formula  symmetry  functional  result
LiGaO2  I41/amd, no. 141  PBEsol  volume of the conventional unit cell (Z = 4) 139.6 Å³
AlP  P-6m2  SevenNet-l3i5 (machine-learned potential)  volume of the unit cell 33.30 Å³; number of atoms in the cell 2
Hf2ZrIrCu2Al3  Amm2, no. 38  r²SCAN  cell volume V (18 atoms) 298.4 Å³; volume per atom 16.58 Å³
NiCu4Al5  C2/m, no. 12  r²SCAN  cell volume (20 atoms) 268.6 Å³; volume per atom 13.43 Å³
Ga7AlP3As5  Cm  PBEsol  cell volume (32 atoms) 695.3 Å³
Sn2OF2  Amm2, no. 38  HSE06+D3  unit cell volume 177.3 Å³; number of atoms in the cell 10
MgZnO2  Pmn21  rigid-ion Morse (force field)  unit cell volume (8 atoms) 98.97 Å³
NaLi2Al3F12  C2/c  r²SCAN+rVV10  unit cell volume 971.3 Å³; number of formula units Z 4; volume per atom 13.49 Å³
FeCoRu2Ga4  I4mm, no. 107  MACE-MPA-0 (machine-learned potential)  volume of the conventional unit cell 425.6 Å³; number of atoms in the cell 32
Ba3SrO3  R3m, no. 160  r²SCAN  unit-cell volume (hexagonal axes) 638.5 Å³; number of formula units Z 3; volume per atom 30.40 Å³
NbC  P-6m2, no. 187  r²SCAN  conventional cell volume (2 atoms) 23.19 Å³
CsAlSeS  C2/c, no. 15  HSE06  unit cell volume (Z = 16) 1971 Å³; volume per atom 30.79 Å³
GaAl2As3  P3m1  LDA  unit cell volume (6 atoms) 133.7 Å³
Al4B4As5PSb2  P1  SevenNet-0 (machine-learned potential)  volume of the unit cell (16 atoms) 304.5 Å³
NiSi2S5  Pnma  r²SCAN+rVV10  unit-cell volume 644.2 Å³; number of atoms in the cell 32; volume per atom 20.13 Å³
ZrWN2  P-6, no. 174  AM05  cell volume (Z = 3) 138.5 Å³; volume per atom 11.55 Å³
Ac2MnPtO6  Fm-3m, no. 225  r²SCAN+U  conventional cell volume 529.2 Å³; number of formula units Z 4
ScBiSe3  Cm, no. 8  rVV10  cell volume V (10 atoms) 272.2 Å³
LiHg2GaCl4  Fddd  r²SCAN+rVV10  volume of the unit cell 1832 Å³; number of atoms in the cell 64
Sn5Ge4Si  R3m  AM05  volume of the unit cell (hexagonal axes) 873.8 Å³; number of formula units Z 3; volume per atom 29.13 Å³
Li2PdAs2  I41/amd, no. 141  r²SCAN  cell volume V 321.6 Å³; number of atoms in the cell 20
MoWS2Se2  Cm  PET-MAD-S 1.6+D3(BJ) (machine-learned potential)  cell volume (12 atoms) 231.1 Å³
layered antiperovskite Na4OI2  -  r²SCAN  volume of the conventional unit cell 342.7 Å³; number of formula units Z 2; volume per atom 24.48 Å³
LiBiSe2  Fd-3m, no. 227  r²SCAN+rVV10  unit-cell volume 1530 Å³; number of formula units Z 16